DFT results

r²SCAN run on Nb1 Si1 Ta1 (P-62m, no. 189) finished: volume = 16.3 Å³/atom
MS0 run on Sr3ZnPtO6 (R-3c), Ga substituting for Zn, 1 in 4 finished: net spin moment of the cell = 1 μB, largest spin moment on one atom = 0.243 μB
r²SCAN+D3(BJ) run on ZrPt2S2Se4 (P3m1) finished: lattice constant a = 3.688 Å, lattice constant c = 16.49 Å, density = 7.364 g/cm³, mean distance to the nearest neighbour = 2.518 Å
r²SCAN+rVV10 run on C6H16MgO8 (P2_1/c, no. 14) finished: hydrostatic bulk modulus = 22.6 GPa
r²SCAN+SOC run on Cs1 O5 P1 V1 (P2_12_12_1, no. 19) finished: spin magnetisation = 0.08 T
GGA-PBEsol run on Ra2LaOsO6 (Fm-3m) (remark: not the ground state) finished: lowest optical phonon at the zone centre (negative if imaginary) = 39.58 cm⁻¹
r²SCAN run on Nb3N2 (R-3c), (11-20) surface finished: surface energy = 2.69 J/m2
r²SCAN run on Y3GaO6 (Cmc21) finished: Frohlich mass (hole) = 3.3 m_e, Frohlich mass (electron) = 0.49 m_e
r²SCAN run on Fe1 Pt9 Ti2 (P4/mmm, no. 123) finished: mean Bader charge (Ti) = 1.70 e, mean Bader charge (Fe) = 1.04 e, mean Bader charge (Pt) = -0.49 e
r²SCAN with HSE06 band edges run on F6 Pt1 Zn1 (R-3, no. 148), point defect Co_Zn (remark: further charges may be stable) finished: transition level above valence band (+1/0) = 1.29 eV, transition level below conduction band (+1/0) = 3.07 eV
HSE run on Co1 Mn1 O4 (Pmc2_1, no. 26) finished: calculated least direct gap = 2.60 eV
r²SCAN+SOC run on Hf2Fe5GaB2 (Pbam) finished: orbital moments (spins along c, Hf) = -0.003 μB
r²SCAN run on Ag1 Bi2 Cu1 O2 S2 (P-4m2, no. 115) finished: electron mass (in the ab plane) = 0.25 m_e, electron mass (along c) = 0.59 m_e
r²SCAN run on Co1 Mn1 Ru6 (Pmm2, no. 25) finished: net magnetic moment = 0.00 μB/atom
HSE06+SOC run on Cu1 Na1 Te1 (P4/nmm, no. 129) finished: undoped conductivity over relaxation time (a, 900 K) = 0.00042 ×10¹⁸ per Ω m s, undoped conductivity over relaxation time (c, 900 K) = 0.00034 ×10¹⁸ per Ω m s
PBEsol+U run on zinc monoxide, (10-10)-plane biaxial strain: -3% finished: energy relative to the unstrained cell = 13.91 meV/atom, mean in-plane stress, positive in tension = -6.472 GPa
r²SCAN run on calcium selenite (P2_1, no. 4) finished: shear modulus = 15.1 GPa, Young's modulus = 37.1 GPa, Poisson ratio = 0.23, density = 3.31 g/cm³, hydrostatic bulk modulus = 16.8 GPa, universal anisotropy index = 2.8
r²SCAN run on Fe3 Ir1 (P4/mmm, no. 123) finished: log moment slope with log volume = 0.41, hydrostatic bulk modulus = 217 GPa
r²SCAN+U run on V2O5 (P4/n) finished: formation energy = -2.30 eV/atom; vs experimental value: V2O5 (Pmmn): formation enthalpy = -373 kcal/mol (298 K)
HSE run on Cs1 Fe1 Gd1 O3 (P2_1/m, no. 11) finished: calculated least direct gap = 2.59 eV
the study of doping limits (r²SCAN+rVV10, against HSE06's band edges) run on Br6 Ge1 Zn1 (C2/c, no. 15) finished: n-type doping limit below the conduction-band bottom = 0.59 eV
r²SCAN run on Au1 Cu3 Sr4 (Pmm2, no. 25) finished: plasma frequency = 3.96 eV, rms Fermi velocity = 5.49 ×10⁵ m/s, resistivity times mean free path = 18.9 ×10⁻¹⁶ Ω m², lowest plasma frequency = 2.94 eV, highest plasma frequency = 4.73 eV, resistivity times mean free path along best axis = 14.2 ×10⁻¹⁶ Ω m²
r²SCAN+rVV10 run on rutile RuO2(100) on hexagonal AgCoO2(0001) finished: shortest distance across = 1.99 Å, interface dipole = 1.53 eV
r²SCAN+rVV10 with HSE06 band edges run on HgCd2SeS2 (Cmc21), S vacancy, in the growth that favours it most (remark: further charges may be stable) finished: formation energy with Fermi level at valence band top (charge +2) = 0.18 eV, formation energy with Fermi level at valence band top (charge 0) = 1.45 eV